DFT results

formula & symmetry & system & theory & remark & result & experiment \\
\hline
Zn$_4$P$_6$N$_{12}$Te & I-43m & n-type conduction & r2SCAN + SOC & - & peak thermoelectric power factor per relaxation time at 300 K 12 ×10¹⁰ W/(m K² s); peak thermoelectric power factor per relaxation time at 600 K 32 ×10¹⁰ W/(m K² s); peak thermoelectric power factor per relaxation time at 900 K 51 ×10¹⁰ W/(m K² s) & - \\
BiAuCa & P6$_3$mc & - & r2SCAN+rVV10 & - & principal EFG component V$_{zz}$ at the Ca site 0.82 ×10²¹ V/m²; electric field gradient asymmetry η at the calcium nucleus 0.00; Ca quadrupolar coupling constant C$_Q$ (absolute value) 0.812 MHz; highest ν$_{NQR}$(Ca) 0.174 MHz; principal EFG component V$_{zz}$ at the Bi site 3.66 ×10²¹ V/m²; electric field gradient asymmetry η at the bismuth nucleus 0.00 & - \\
CaZrIr2 & P4/mmm & - & optB86b-vdW & - & V/N 19 Å3/atom & - \\
SnNi$_4$Mg & F-43m & - & r2SCAN & - & average QTAIM charge of Mg 1.63 e; average QTAIM charge of Ni -0.45 e; average QTAIM charge of Sn 0.19 e & - \\
CrCu3TeSe3 & R3m & - & r2SCAN & - & average DOS within approximately ±0.4 eV of the Fermi level 0.413 states/eV per atom; spin polarization near E$_F$ 48.26 %; maximum zone-centre phonon frequency ω$_{max}$ of the modelled cell 317.7 cm^-1; largest local magnetic moment (spin contribution) 1.992 μ_B; energy relative to the composition-weighted average of CrCu$_3$Se$_4$ and CrCu$_3$Te$_4$ in their P-43m forms 0.902 meV/atom & - \\
Mg2RhSi2 & P4/mbm & - & r2SCAN & - & V/N 16 Å3/atom & - \\
FeSi & Pm-3m & - & HSE06 & - & theoretical electronic band gap 0.0 eV & FeSi (cubic): band gap = 0.06 eV (approximate, at or below 100 K; gap disappears on warming) \\
PuDyNa$_2$O$_6$ & R3 & - & r2SCAN & - & total magnetic moment without the 4f contribution 0.00 μB per formula unit & - \\
WHf$_2$ & C2/m & - & PET-OMat-S (machine-learned potential) & - & bulk modulus K 124 GPa & - \\
ordered In$_{0.4}$Al$_{0.6}$P & R3m & - & LDA & - & harmonic average of the effective mass of holes over crystal directions 0.281 m0 & - \\
Pd$_3$Hf$_5$ & P4/mmm & (110) facet, slab thickness = 4.6 Å & MVS & - & WF 4.0 eV & - \\
V$_{13}$BaO$_{18}$ & P1 & - & r2SCAN+U & - & net magnetization 0.0 Bohr magnetons per atom & - \\
RuScLaBaSiO$_3$ & P4/nmm & - & r2SCAN & - & V/N 17 Å3/atom & - \\
Ca6Ag5Zn & Cmmm & - & r2SCAN & - & occupation n_4d per Ag atom 9.9; DOS-weighted average of E − E$_F$ over occupied Ag 4d states -5.00 eV; occupation n_3d per Zn atom 10; DOS-weighted average of E − E$_F$ over occupied Zn 3d states -7.25 eV & - \\
NbInBi$_2$O$_7$ & Imma & - & r2SCAN & - & B/G 2.25; longitudinal elastic wave velocity (v$_l$) 5.61 km/s; transverse wave speed c$_T$ 2.96 km/s; average sound velocity 3.31 km/s; Debye temperature (Θ$_D$) 411 K; amorphous limit of the lattice thermal conductivity 1.1 W m⁻¹ K⁻¹ & - \\
Cd(0001) deposited on ζ-Fe2N-structured Mo$_2$C(111) & - & - & r2SCAN+rVV10 & - & ideal work of separation 2.29 J/m^2; W$_{ad}$ (capped at 2γ_metal) 0.919 J/m^2; angle of contact 0 degrees; separation between the metal and substrate slabs 1.54 Å & - \\
Co$_2$Fe$_3$SnP$_6$O$_{24}$ & P1 & - & r2SCAN+U & - & minimum P–O interatomic distance 1.51 Å; minimum Fe–O interatomic distance 1.91 Å; minimum Sn–O interatomic distance 1.98 Å; minimum Co–O interatomic distance 2.08 Å & - \\
La3Fe2Si2N3 & I4/mmm & - & r2SCAN + SOC & - & spin magnetization 0.28 T & - \\
MnCoLi$_2$Cl$_6$ & R3 & - & r2SCAN+U & - & effective density of states in the valence band at 300 K 1.1e+21 cm⁻³; spacing between the uppermost valence band and the next one of like spin 0.00 eV; energy offset to the valence-band maximum of the other spin channel 0.45 eV & - \\
GaZn$_3$La$_2$ & Fmmm & - & r2SCAN & - & lightness (L*) 78; CIELAB a* -1; b* 1; chroma (C*$_{ab}$) 1 & - \\
ScBiSr$_2$O$_6$ & P2$_1$/c & $\mathrm{V_{Sr}}$, growth conditions giving the lowest defect formation energy & r2SCAN with HSE06 band edges & - & defect formation energy with E$_F$ halfway between the VBM and CBM 3.25 eV & - \\
Be$_5$Mn$_3$Nb$_3$Mg & P3m1 & double counting: fixed, bands: r2scan, kelvin: 600 & r2SCAN+DMFT at 600 K with a fixed double counting & - & proportion of states on the magnetic ions at the poorer edge of the DMFT band gap, defined as 0 if the gap is absent or set by a broad band 0.00 % & - \\
V$_{12}$O$_{29}$ & P1 & - & r2SCAN & - & V/N 12 Å3/atom & - \\
ordered Cd$_{0.5}$Zn$_{0.5}$SnO$_2$ & Imm2 & with the lattice vectors of MgSn$_2$ZnO$_4$ & evGW0@r2SCAN & - & theoretical min. direct gap 1.987 eV & - \\
AgTeSe$_3$ & C2/m & - & HSE06 + SOC & - & intrinsic S at T = 300 K (DOS scattering model) -288 μV/K; intrinsic S at T = 600 K (DOS scattering model) -171 μV/K; intrinsic S at T = 900 K (DOS scattering model) -124 μV/K & - \\
rutile-type RuO$_2$ & - & (110) facet, slab thickness = 6.3 Å & HSEsol & doubtful: it includes the strain energy of another functional's geometry & surface energy 1.7 J/m^2 & - \\
AlInP$_2$(001) [P-4m2] [zincblende (100)] on top of CoAsS(010) [Pca2$_1$] & - & - & r2SCAN+rVV10 & - & ideal work of separation 0.984 J/m^2; shortest nearest-neighbor distance across the interface 2.59 Å; interface dipole -0.809 eV & - \\
MgBiO3 & R-3 & +2% biaxial strain in the (10-10) plane & r2SCAN & - & lowest zone-center optical phonon frequency (negative if imaginary) 93.79 cm^-1 & - \\
orthorhombic NiGe & Pnma & - & r2SCAN & - & energy of the highest-frequency phonon mode 35 meV & - \\
CrBaSeO$_6$ & C2 & - & r2SCAN & - & T$_{CW}$ -44 K & - \\
W$_3$B$_2$ & P4/mbm & - & r2SCAN & - & surface energy of the easiest face's energetically favored termination at the upper limit of the B chemical potential 2.83 J/m^2; B-rich-limit work function ϕ of the energetically favoured termination of the easiest-to-form face 4.82 eV & - \\
Y$_3$LaK$_4$Te$_8$ & R-3m & - & r2SCAN+rVV10 & - & principal EFG component V$_{zz}$ at the La site 1.39 ×10²¹ V/m²; electric field gradient asymmetry η at the lanthanum nucleus 0.00; La quadrupolar coupling constant C$_Q$ (absolute value) 6.93 MHz; highest ν$_{NQR}$(La) 1.48 MHz; principal EFG component V$_{zz}$ at the Y site -0.54 ×10²¹ V/m²; electric field gradient asymmetry η at the yttrium nucleus 0.87 & - \\